DFT results

(010) CuF$_{11}$NaZr$_{2}$ surface (space group P$\bar{1}$, No. 2), terminated by CuF$_{2}$ over F, from the bulk band edges / HSE / E$_{vac}$ − E$_{VBM}$: 10.20 eV
(110) kesterite Ag$_{2}$Se$_{4}$SiZn surface, terminated by half a plane of AgZn over Se, from the bulk band edges / HSE / E$_{vac}$ − E$_{VBM}$: 6.13 eV
(100) ordered In$_{0.5}$Ga$_{0.5}$S surface (space group P2$_{1}$/m, No. 11), 12.7 Å slab / DFT-LDA / E$_{vac}$ − E$_{VBM}$: 5.30 eV
(101) Cl$_{2}$Cu$_{2}$O$_{6}$Se$_{2}$Sr surface (space group P2$_{1}$, No. 4), terminated by CuCl over SeO, from the bulk band edges / HSE / E$_{vac}$ − E$_{VBM}$: 7.57 eV